First-principles data

- InGa3AsSb3 (space group Pmm2): PBEsol unit cell volume (8 atoms) 227.7 Å³, volume per atom 28.46 Å³
- Mo2BC (space group Cmcm): PBE unit cell volume 166.7 Å³, number of formula units Z 4
- YCuP (space group P-6m2): HISS unit cell volume (Z = 1) 52.55 Å³
- wurtzite InAs (space group P6_3mc): LDA cell volume (Z = 2) 109.9 Å³